Computed values

Sc2SbTe (space group P63/mmc) was studied in r2SCAN+rVV10, where its cell volume equals 202.4 Å³ and its number of formula units Z equals 2.